First-principles data

crystal & space group & functional & depth of the self-trapped hole's level [eV] & hole self-trapping energy [eV] \\
\hline
Na2MgSiO4 & Pc & r2SCAN & 2.20 & 0.84 \\